DFT results

formula & symmetry & functional & density of states at the Fermi level [per eV per atom] \\
\hline
Sr2GaSi2 & C2/m & DFT-r2SCAN & 0.36 \\